DFT results

With r²SCAN+rVV10 with HSE06 band edges, we obtain for Hg on Cd's site in HgCdTeSe (R3m) (in the growth that favours it most) a defect formation enthalpy with the Fermi energy at midgap of -0.04 eV.